When U4Ir4TlIn [P4/m] (+0.75% biaxial strain in the (001) plane) is calculated with DFT (PBEsol), the cell volume per atom is 20 Å^3/atom. When monoclinic Sr2Ca8Zn [C2/m] is calculated with DFT (r2SCAN), the E_coh is 1.96 eV atom⁻¹ and the density ρ is 2.01 g/cm^3. When orthorhombic Co2FeO4 [Imma] is calculated with r²SCAN+U, the B/G is 2.50, the P-wave velocity VP is 7.16 km/s, the shear wave velocity is 3.66 km/s, the average acoustic velocity is 4.10 km/s, the Debye temperature is 564 K and the minimum lattice thermal conductivity is 1.7 W/(m·K). We ran r²SCAN shifted to the HSE06 gap with spin–orbit coupling on tetragonal Tl2BaP4O12 [I-4] and found that its static index of refraction (electronic only) is 1.70, its high-frequency dielectric constant is 2.90, its n(589 nm) is 1.73, its optical birefringence (λ → ∞) is 0.031, its optical anisotropy Δn (589 nm) is 0.036 and its V-number is 40. We ran DFT (r2SCAN) on cubic SrLa2O4 [Fd-3m] and found that its O-site field-gradient asymmetry parameter is 0.00, its magnitude of e²qQ/h at the O site is 0.175 MHz and its highest-frequency O NQR line is 0.052 MHz. We ran DFT (r2SCAN) on PtGe2S [P21/c] and found that its bulk modulus K is 107 GPa. We ran hybrid DFT (HSE06) on substitutional Si on the B site in monoclinic AgBO2 [C2/m] (substitution level 1/8) (remark: doubtful: a missing or small moment may come from starting with too little spin, or none) and found that its theoretical HOMO-LUMO energy gap ΔEHL is 0.000 eV. When Ta2CuGa3 [P63/mmc] is calculated with DFT (r2SCAN), the magnitude of e²qQ/h at the Cu site is 14.1 MHz, the highest-frequency Cu NQR line is 7.06 MHz, the zz component of the Ga electric-field-gradient tensor in its principal axis system is -3.66 ×10²¹ V/m², the Ga-site field-gradient asymmetry parameter is 0.73, the magnitude of e²qQ/h at the Ga site is 15.1 MHz and the highest-frequency Ga NQR line is 8.22 MHz. When orthorhombic Ca2MgIn3 [Fmmm] is calculated with DFT (r2SCAN), the zz component of the Mg electric-field-gradient tensor in its principal axis system is 2.12 ×10²¹ V/m², the Mg-site field-gradient asymmetry parameter is 0.01, the magnitude of e²qQ/h at the Mg site is 10.2 MHz and the highest-frequency Mg NQR line is 3.07 MHz. We ran r²SCAN+rVV10 on trigonal CsYMgCl6 [P312] and found that its in-plane (ab) electron effective mass is 2.9 m_e and its electron effective mass along [001] is 17 m_e. We ran evGW@r²SCAN on rhombohedral MgIn2GeO6 [R3] and found that its theoretical width of the largest electronic gap close to EF is 4.197 eV and its theoretical HOMO-LUMO energy gap ΔEHL is 4.197 eV. When SrMgP3O2N5 [P21/c] is calculated with DFT (r2SCAN), the maximum phonon wavenumber is 1234 cm^-1, the highest LO phonon frequency at Γ is 1234 cm^-1, the first moment of the normalized phonon density of states is 542 cm^-1, the first-moment Debye temperature is 1040 K, the maximum phonon gap is 57 cm^-1 and the energy of zero-point lattice vibrations is 100.8 meV atom⁻¹. We ran DFT (r2SCAN) on tetragonal La2Ir3AuGe4 [P-4m2] and found that its zz component of the La electric-field-gradient tensor in its principal axis system is 4.94 ×10²¹ V/m², its La-site field-gradient asymmetry parameter is 0.64, its magnitude of e²qQ/h at the La site is 24.6 MHz and its highest-frequency La NQR line is 5.04 MHz. When Sr2TaIr4Ge3 [P-4m2] is calculated with DFT (r2SCAN), the G is 55.4 GPa, the Young's modulus E is 145 GPa, the Poisson coefficient is 0.31, the density ρ is 11.6 g/cm^3, the bulk modulus is 130 GPa and the universal anisotropy factor AU is 0.34. We ran r²SCAN shifted to the HSE06 gap on monoclinic Cu2AsPO7 [Cm] and found that its refractive index n at 29° from [100] (λ = 589 nm) is 1.71, its index of refraction at 589 nm for light polarized 50° from the c-axis is 1.88 and its refractive index along the b axis at 589 nm is 1.91. When monoclinic PtGeSeS2 [C2/m] is calculated with r²SCAN+rVV10, the C11 is 37.5 GPa, the C12 is 11.0 GPa, the C13 is 10.6 GPa, the C22 is 166 GPa, the C23 is 21.9 GPa and the C33 is 37.9 GPa. When trigonal Zr2N2S [P-3m1] (evaluated at temperature T = 300 K) is calculated with DFT (r2SCAN), the cubic force at classical thermal amplitudes (% of harmonic) is 13, the Γ_4ph as a percentage of Γ_total for heat-carrying phonons is 5 and the tunnelling contribution as a percentage of thermal conductivity is 1. When monoclinic Sc2C3N6 [C2/m] is calculated with hybrid DFT (HSE06), the theoretical Eg is 2.9 eV. When the 119Sn Mössbauer spectrum of Li2MgSnCl6 [R3] is calculated with DFT (r2SCAN), the Sn IS vs. CaSnO3 or SnO2 is 4.42 mm/s, the nuclear quadrupole splitting of Sn is -0.11 mm/s, the zz component of the Sn electric-field-gradient tensor in its principal axis system is 1.34 ×10²¹ V/m² and the Sn-site field-gradient asymmetry parameter is 0.00. We ran r²SCAN with spin–orbit coupling on NaTl2GaBr4 [P2/m] and found that its Eg (r2SCAN+SOC) is 1.72 eV. When tau-MnAl [P4/mmm] (ε_[100] = +0.5%, uniaxial) is calculated with DFT (r2SCAN), the lowest zone-centre optic mode frequency (negative when imaginary) is 279.6 cm^-1. When orthorhombic TaCrGa [Imma] is calculated with DFT (r2SCAN), the Ta 5d orbital occupancy per atom is 4.0, the centroid of the occupied Ta 5d PDOS (EF = 0) is -1.95 eV, the Cr 3d orbital occupancy per atom is 5.1, the centroid of the occupied Cr 3d PDOS (EF = 0) is -2.15 eV, the Ga 4s orbital occupancy per atom is 1.0 and the centroid of the occupied Ga 4s PDOS (EF = 0) is -7.65 eV. We ran DFT (r2SCAN) on orthorhombic Sr4TiGeO8 [Cmmm] (lattice fixed to that of Sr4SiGeO8) (remark: doubtful) and found that its reciprocal of the direction-averaged inverse hole effective mass is 1.405 m_e. When the amorphous Zr0.8Si0.2O1.71N0.19/4H-SiC insulator-semiconductor interface is calculated with r²SCAN with hybrid band edges (remark: a learned potential made the glass), the hole injection barrier is 1.66 eV.